Calculated properties

rhombohedral BaNiF6(10-10) on a SiO2(001) [P41212] substrate | r2SCAN+rVV10 with HSE06 band edges | valence band discontinuity ΔE_v (positive if higher in the film) -1.45 eV | conduction band discontinuity ΔE_c (positive if higher in the film) -5.02 eV
γ-Bi2MoO6(120) on an olivine-type Ca2GeO4(100) substrate | r2SCAN+rVV10 with HSE06 band edges | valence band discontinuity ΔE_v (positive if higher in the film) 0.544 eV | conduction band discontinuity ΔE_c (positive if higher in the film) -1.86 eV
TiO2(110) [P42/mnm] on a cubic Si(111) substrate | r2SCAN+rVV10 with HSE06 band edges | valence band discontinuity ΔE_v (positive if higher in the film) -2.83 eV | conduction band discontinuity ΔE_c (positive if higher in the film) -0.57 eV [observed: the interface of Si with TiO2 (amorphous): conduction band offset = 0.1 eV (TiO2's edge is the higher, film); the interface of Si with TiO2 (anatase): valence band offset = 1 eV (Si's edge is the higher, film, amorphous interfacial layer present, temperature-dependent leakage current)]
tetragonal AgAlS2(103) on a layered LiNbO2(0001) substrate | r2SCAN+rVV10 with HSE06 band edges | valence band discontinuity ΔE_v (positive if higher in the film) -1.31 eV | conduction band discontinuity ΔE_c (positive if higher in the film) -0.477 eV
tetragonal BaO2(110) on a tetragonal AgInS2(110) substrate | r2SCAN+rVV10 with HSE06 band edges | valence band discontinuity ΔE_v (positive if higher in the film) -0.71 eV | conduction band discontinuity ΔE_c (positive if higher in the film) 1.69 eV
Fm-3m NaF(100) on P4/mmm K2PtCl4(001) | r2SCAN+rVV10 with HSE06 band edges | valence band discontinuity ΔE_v (positive if higher in the film) -2.92 eV | conduction band discontinuity ΔE_c (positive if higher in the film) 2.84 eV
orthorhombic Sb2S3(100) on a sulvanite-type Cu3VSe4(110) substrate | r2SCAN+rVV10 with HSE06 band edges | valence band discontinuity ΔE_v (positive if higher in the film) -1.18 eV | conduction band discontinuity ΔE_c (positive if higher in the film) -1.10 eV
fluorite CaF2(111) on a cubic NaF(100) substrate | r2SCAN+rVV10 with HSE06 band edges | valence band discontinuity ΔE_v (positive if higher in the film) -0.905 eV | conduction band discontinuity ΔE_c (positive if higher in the film) -0.249 eV
zinc-blende AlSb(110) on a cubic CdSe(110) substrate | DFT-HSE06 | valence band discontinuity ΔE_v (positive if higher in the film) 1.29 eV
tetragonal SnO(001) on a trigonal BaMg2P2(0001) substrate | r2SCAN+rVV10 with HSE06 band edges | valence band discontinuity ΔE_v (positive if higher in the film) -0.0929 eV | conduction band discontinuity ΔE_c (positive if higher in the film) -1.61 eV
vacancy-ordered double perovskite Cs2ZrCl6(110) on a cubic PbSe(110) substrate | r2SCAN+rVV10 with HSE06 band edges | valence band discontinuity ΔE_v (positive if higher in the film) -3.64 eV | conduction band discontinuity ΔE_c (positive if higher in the film) 0.968 eV
tetragonal Cs2HgO2(001) on a cubic CdS(110) substrate | r2SCAN+rVV10 with HSE06 band edges | valence band discontinuity ΔE_v (positive if higher in the film) 1.70 eV | conduction band discontinuity ΔE_c (positive if higher in the film) 2.99 eV
post-perovskite CaPtO3(010) on a rhombohedral RbTbSe2(0001) substrate | r2SCAN+rVV10 with HSE06 band edges (remark: 4f levels left out) | valence band discontinuity ΔE_v (positive if higher in the film) 0.388 eV | conduction band discontinuity ΔE_c (positive if higher in the film) 0.958 eV
hexagonal Ba4Ta2O9(0001) on a tetragonal ZnGeP2(101) substrate | r2SCAN+rVV10 with HSE06 band edges | valence band discontinuity ΔE_v (positive if higher in the film) -1.29 eV | conduction band discontinuity ΔE_c (positive if higher in the film) 2.44 eV
monoclinic Ta2O5(100) on a rhombohedral Ga2O3(01-12) substrate | r2SCAN+rVV10 with HSE06 band edges | valence band discontinuity ΔE_v (positive if higher in the film) 0.273 eV | conduction band discontinuity ΔE_c (positive if higher in the film) 0.325 eV
Pm-3m SrTiO3(100) on P-4m2 InGaP2(001) [zincblende (100)], fit 4 | r2SCAN+rVV10 with HSE06 band edges | valence band discontinuity ΔE_v (positive if higher in the film) -2.18 eV | conduction band discontinuity ΔE_c (positive if higher in the film) -0.625 eV
cubic LaN(100) on a rock-salt NdN(100) substrate | r2SCAN+rVV10 with HSE06 band edges (remark: 4f levels left out) | valence band discontinuity ΔE_v (positive if higher in the film) 0.0158 eV | conduction band discontinuity ΔE_c (positive if higher in the film) 0.162 eV
cubic PbSe(111) on a hexagonal WSe2(0001) substrate | r2SCAN+rVV10 with HSE06 band edges | valence band discontinuity ΔE_v (positive if higher in the film) 0.992 eV | conduction band discontinuity ΔE_c (positive if higher in the film) -0.113 eV
cubic Ho2O3(110) on an InSe(0001) [P63/mmc] substrate | r2SCAN+rVV10 with HSE06 band edges (remark: 4f levels left out) | valence band discontinuity ΔE_v (positive if higher in the film) -0.41 eV | conduction band discontinuity ΔE_c (positive if higher in the film) 4.00 eV
tetragonal InGaP2(112) [zincblende (110)] on a tetragonal CdSiAs2(110) substrate, fit 3 | r2SCAN+rVV10 (remark: not checked against measurements) | valence band discontinuity ΔE_v (positive if higher in the film) -0.16 eV | conduction band discontinuity ΔE_c (positive if higher in the film) 0.11 eV
P42/mnm MgF2(110) on P42/mnm TiO2(110), fit 4 | r2SCAN+rVV10 with HSE06 band edges | valence band discontinuity ΔE_v (positive if higher in the film) -2.81 eV | conduction band discontinuity ΔE_c (positive if higher in the film) 3.45 eV
tetragonal Ba2SnO4(001) on a cubic BaSnO3(100) substrate | r2SCAN+rVV10 with HSE06 band edges | valence band discontinuity ΔE_v (positive if higher in the film) 0.0979 eV | conduction band discontinuity ΔE_c (positive if higher in the film) 1.94 eV
I-42d ZnGeAs2(110) on P-4m2 AlInP2(112) [zincblende (110)], fit 2 | r2SCAN+rVV10 with HSE06 band edges (remark: not checked against measurements) | valence band discontinuity ΔE_v (positive if higher in the film) 0.82 eV | conduction band discontinuity ΔE_c (positive if higher in the film) -0.35 eV
F-43m BP(110) on P4mm BaTiO3(110) | r2SCAN+rVV10 with HSE06 band edges | valence band discontinuity ΔE_v (positive if higher in the film) 2.69 eV | conduction band discontinuity ΔE_c (positive if higher in the film) 1.35 eV